Task: estimate the HSE06 with spin–orbit coupling result for holes in Mg3V2O8 (R-3m).
Answer: Seebeck coefficient at 900 K and a carrier concentration of 1e+18 cm⁻³ 853 μV K⁻¹, Seebeck coefficient at 900 K and a carrier concentration of 1e+19 cm⁻³ 655 μV K⁻¹, Seebeck coefficient at 900 K and a carrier concentration of 1e+20 cm⁻³ 456 μV K⁻¹ and Seebeck coefficient at 900 K and a carrier concentration of 1e+21 cm⁻³ 258 μV K⁻¹

Task: estimate the DFT (r2SCAN) result for In₄P₆N₁₂S (Cm, no. 8) (remark: signs depend on the cell's orientation).
Answer: Pockels coefficient r11 -7.18 pm/V, Pockels coefficient r21 -4.24 pm/V, Pockels coefficient r31 -3.43 pm/V, Pockels coefficient r51 -3.09 pm/V, Pockels coefficient r13 -2.45 pm/V and Pockels coefficient r62 -1.20 pm/V

Q: What does DFT (PBEsol) give for the (010) surface of TiW (Cmme) (9.1 Å film)?
A: The density of electronic states g(E) within roughly 0.2 eV on either side of the Fermi level is 1.438 states/eV per atom.

Q: What does DFT (r2SCAN) give for BiIn₅La₆ (Immm, no. 71)?
A: The N(E_F) is 0.71 per eV per atom.